Simulation summary

[HSE06] monoclinic CaHf4O9 (C2/m, #12): calculated bandgap energy = 3.36 eV
[HSE06] orthorhombic BiGaS3 (Ama2, #40): ε_inf = 6.61, real part of the refractive index = 2.57, birefringence δ = 0.455, below-bandgap Fresnel reflectance = 0.194, electronic polarizability volume = 19.9 Å³ per formula unit
[HSE06] rhombohedral SrRuNi3O8 (R-3m, #166): total magnetic moment per atom = 0.46 μ_B/atom
[MACE-MPA-0 (machine-learned potential)] tetragonal CoPtNi3Al5 (I4mm, #107): bulk modulus B = 177 GPa